Computed values

[r²SCAN+SOC] RbBF4 (space group Pnma), holes (remark: The holes are so heavy that they may hop rather than move in bands, which the calculation assumes): Seebeck coefficient (1e+18 cm⁻³ doping, 900 K) = 962 μV/K, Seebeck coefficient (1e+19 cm⁻³ doping, 900 K) = 764 μV/K, Seebeck coefficient (1e+20 cm⁻³ doping, 900 K) = 566 μV/K, Seebeck coefficient (1e+21 cm⁻³ doping, 900 K) = 366 μV/K
[HSE06+SOC] TeO3 (space group Pnma), n-type carriers: Seebeck coefficient (1e+18 cm⁻³ doping, 900 K) = -575 μV/K, Seebeck coefficient (1e+19 cm⁻³ doping, 900 K) = -378 μV/K, Seebeck coefficient (1e+20 cm⁻³ doping, 900 K) = -191 μV/K, Seebeck coefficient (1e+21 cm⁻³ doping, 900 K) = -64 μV/K
[HSE06+SOC] PdBaO3 (space group P6_3mc), valence-band holes: Seebeck coefficient (1e+18 cm⁻³ doping, 900 K) = 841 μV/K, Seebeck coefficient (1e+19 cm⁻³ doping, 900 K) = 642 μV/K, Seebeck coefficient (1e+20 cm⁻³ doping, 900 K) = 444 μV/K, Seebeck coefficient (1e+21 cm⁻³ doping, 900 K) = 244 μV/K
[HSE06+SOC] MgZn2O3 (space group P-3m1), holes: Seebeck coefficient (1e+18 cm⁻³ doping, 900 K) = 901 μV/K, Seebeck coefficient (1e+19 cm⁻³ doping, 900 K) = 703 μV/K, Seebeck coefficient (1e+20 cm⁻³ doping, 900 K) = 505 μV/K, Seebeck coefficient (1e+21 cm⁻³ doping, 900 K) = 309 μV/K
[r²SCAN+SOC] BiAs3S6 (space group P21/m), electrons (remark: The undoped crystal's own electrons and holes change the coefficient by 10 μV/K or more up to 10¹⁸ per cm³ at 900 K, and the second set's often at heavier doping and lower temperature too. Those values hang on the gap, and on giving electrons and holes the same relaxation time. r2SCAN usually makes a gap too narrow. HSE06 gives these bands a gap of 1.26 eV): Seebeck coefficient (1e+18 cm⁻³ doping, 900 K) = -403 μV/K, Seebeck coefficient (1e+19 cm⁻³ doping, 900 K) = -416 μV/K, Seebeck coefficient (1e+20 cm⁻³ doping, 900 K) = -227 μV/K, Seebeck coefficient (1e+21 cm⁻³ doping, 900 K) = -81 μV/K
[HSE06+SOC] AlBa3Sb3 (space group Cmce), n-type carriers: Seebeck coefficient (1e+18 cm⁻³ doping, 900 K) = -365 μV/K, Seebeck coefficient (1e+19 cm⁻³ doping, 900 K) = -387 μV/K, Seebeck coefficient (1e+20 cm⁻³ doping, 900 K) = -208 μV/K
[HSE] PuBr3-type DyCl3, valence-band holes: Seebeck coefficient (1e+18 cm⁻³ doping, 900 K) = 728 μV/K, Seebeck coefficient (1e+19 cm⁻³ doping, 900 K) = 529 μV/K, Seebeck coefficient (1e+20 cm⁻³ doping, 900 K) = 333 μV/K, Seebeck coefficient (1e+21 cm⁻³ doping, 900 K) = 155 μV/K
[HSE06+SOC] CdPb2O2Cl2 (space group C2/m), valence-band holes: Seebeck coefficient (1e+18 cm⁻³ doping, 900 K) = 736 μV/K, Seebeck coefficient (1e+19 cm⁻³ doping, 900 K) = 538 μV/K, Seebeck coefficient (1e+20 cm⁻³ doping, 900 K) = 343 μV/K, Seebeck coefficient (1e+21 cm⁻³ doping, 900 K) = 161 μV/K
[r²SCAN+SOC] ZnK2Te2 (space group Ibam), n-type carriers: Seebeck coefficient (1e+18 cm⁻³ doping, 900 K) = -644 μV/K, Seebeck coefficient (1e+19 cm⁻³ doping, 900 K) = -447 μV/K, Seebeck coefficient (1e+20 cm⁻³ doping, 900 K) = -254 μV/K, Seebeck coefficient (1e+21 cm⁻³ doping, 900 K) = -101 μV/K
[r²SCAN+SOC] Rb2N3I (space group P4/mbm), n-type carriers: Seebeck coefficient (1e+18 cm⁻³ doping, 900 K) = -651 μV/K, Seebeck coefficient (1e+19 cm⁻³ doping, 900 K) = -453 μV/K, Seebeck coefficient (1e+20 cm⁻³ doping, 900 K) = -262 μV/K, Seebeck coefficient (1e+21 cm⁻³ doping, 900 K) = -101 μV/K
[HSE06+SOC] Bi2CaSe4 (space group R-3m), valence-band holes: Seebeck coefficient (1e+19 cm⁻³ doping, 900 K) = 342 μV/K, Seebeck coefficient (1e+20 cm⁻³ doping, 900 K) = 180 μV/K
[r²SCAN+SOC] diamond (C), n-type carriers: Seebeck coefficient (1e+18 cm⁻³ doping, 900 K) = -699 μV/K, Seebeck coefficient (1e+19 cm⁻³ doping, 900 K) = -501 μV/K, Seebeck coefficient (1e+20 cm⁻³ doping, 900 K) = -305 μV/K, Seebeck coefficient (1e+21 cm⁻³ doping, 900 K) = -129 μV/K
[HSE06+SOC] ZnCd2Se3 (space group Imm2), valence-band holes: Seebeck coefficient (1e+18 cm⁻³ doping, 900 K) = 667 μV/K, Seebeck coefficient (1e+19 cm⁻³ doping, 900 K) = 470 μV/K, Seebeck coefficient (1e+20 cm⁻³ doping, 900 K) = 279 μV/K, Seebeck coefficient (1e+21 cm⁻³ doping, 900 K) = 126 μV/K
[r²SCAN+SOC] Hf3O3N2 (space group Cmc2_1), n-type carriers: Seebeck coefficient (1e+18 cm⁻³ doping, 900 K) = -784 μV/K, Seebeck coefficient (1e+19 cm⁻³ doping, 900 K) = -586 μV/K, Seebeck coefficient (1e+20 cm⁻³ doping, 900 K) = -388 μV/K, Seebeck coefficient (1e+21 cm⁻³ doping, 900 K) = -193 μV/K
[r²SCAN+SOC] PdTa2Se2S4 (space group C2/m), valence-band holes (remark: The undoped crystal's own electrons and holes change the coefficient by 10 μV/K or more up to 10²⁰ per cm³ at 300 K, up to 10²⁰ at 600 K and up to 10²¹ at 900 K, and the second set's often at heavier doping and lower temperature too. Those values, of which some even have their sign reversed, hang on the overlap, and on giving electrons and holes the same relaxation time. r2SCAN can close a real gap. HSE06 gives these bands no gap): Seebeck coefficient (1e+18 cm⁻³ doping, 900 K) = -21 μV/K, Seebeck coefficient (1e+19 cm⁻³ doping, 900 K) = -21 μV/K, Seebeck coefficient (1e+20 cm⁻³ doping, 900 K) = -20 μV/K, Seebeck coefficient (1e+21 cm⁻³ doping, 900 K) = -2 μV/K
[HSE06+SOC] RhBa2TeO6 (space group R-3m), valence-band holes: Seebeck coefficient (1e+18 cm⁻³ doping, 900 K) = 569 μV/K, Seebeck coefficient (1e+19 cm⁻³ doping, 900 K) = 372 μV/K, Seebeck coefficient (1e+20 cm⁻³ doping, 900 K) = 183 μV/K, Seebeck coefficient (1e+21 cm⁻³ doping, 900 K) = 74 μV/K
[r²SCAN+SOC] Hg2As3Br (space group C2/c), valence-band holes (remark: The undoped crystal's own electrons and holes change the coefficient by 10 μV/K or more up to 10¹⁸ per cm³ at 900 K, and the second set's often at heavier doping and lower temperature too. Those values hang on the gap, and on giving electrons and holes the same relaxation time. r2SCAN usually makes a gap too narrow. HSE06 gives these bands a gap of 1.45 eV): Seebeck coefficient (1e+18 cm⁻³ doping, 900 K) = 685 μV/K, Seebeck coefficient (1e+19 cm⁻³ doping, 900 K) = 529 μV/K, Seebeck coefficient (1e+20 cm⁻³ doping, 900 K) = 334 μV/K, Seebeck coefficient (1e+21 cm⁻³ doping, 900 K) = 152 μV/K
[r²SCAN+SOC] Rb2GeSe3 (space group C2/m), valence-band holes: Seebeck coefficient (1e+18 cm⁻³ doping, 900 K) = 781 μV/K, Seebeck coefficient (1e+19 cm⁻³ doping, 900 K) = 583 μV/K, Seebeck coefficient (1e+20 cm⁻³ doping, 900 K) = 384 μV/K, Seebeck coefficient (1e+21 cm⁻³ doping, 900 K) = 189 μV/K
[HSE06+SOC] rhombohedral NbKO3 (space group R3m), n-type carriers: Seebeck coefficient (1e+18 cm⁻³ doping, 900 K) = -764 μV/K, Seebeck coefficient (1e+19 cm⁻³ doping, 900 K) = -565 μV/K, Seebeck coefficient (1e+20 cm⁻³ doping, 900 K) = -369 μV/K, Seebeck coefficient (1e+21 cm⁻³ doping, 900 K) = -185 μV/K
[r²SCAN+SOC] BiRhTi (space group F-43m), valence-band holes (remark: The undoped crystal's own electrons and holes change the coefficient by 10 μV/K or more up to 10¹⁹ per cm³ at 900 K, and the second set's often at heavier doping and lower temperature too. Those values hang on the gap, and on giving electrons and holes the same relaxation time): Seebeck coefficient (1e+18 cm⁻³ doping, 900 K) = 305 μV/K, Seebeck coefficient (1e+19 cm⁻³ doping, 900 K) = 497 μV/K, Seebeck coefficient (1e+20 cm⁻³ doping, 900 K) = 366 μV/K, Seebeck coefficient (1e+21 cm⁻³ doping, 900 K) = 191 μV/K
[HSE] SnCuPr (space group P6_3/mmc), n-type carriers: Seebeck coefficient (1e+18 cm⁻³ doping, 900 K) = -21 μV/K, Seebeck coefficient (1e+19 cm⁻³ doping, 900 K) = -21 μV/K, Seebeck coefficient (1e+20 cm⁻³ doping, 900 K) = -22 μV/K, Seebeck coefficient (1e+21 cm⁻³ doping, 900 K) = -25 μV/K
[r²SCAN+SOC] Sr4LaO10B3 (space group Cm), n-type carriers: Seebeck coefficient (1e+18 cm⁻³ doping, 900 K) = -579 μV/K, Seebeck coefficient (1e+19 cm⁻³ doping, 900 K) = -382 μV/K, Seebeck coefficient (1e+20 cm⁻³ doping, 900 K) = -196 μV/K, Seebeck coefficient (1e+21 cm⁻³ doping, 900 K) = -55 μV/K
[r²SCAN+SOC] KNaSO4 (space group P-3m1), electrons: Seebeck coefficient (1e+18 cm⁻³ doping, 900 K) = -556 μV/K, Seebeck coefficient (1e+19 cm⁻³ doping, 900 K) = -360 μV/K, Seebeck coefficient (1e+20 cm⁻³ doping, 900 K) = -174 μV/K
[HSE06+SOC] Mo3Bi10O24 (space group C2), n-type carriers: Seebeck coefficient (1e+18 cm⁻³ doping, 900 K) = -737 μV/K, Seebeck coefficient (1e+19 cm⁻³ doping, 900 K) = -538 μV/K, Seebeck coefficient (1e+20 cm⁻³ doping, 900 K) = -340 μV/K, Seebeck coefficient (1e+21 cm⁻³ doping, 900 K) = -142 μV/K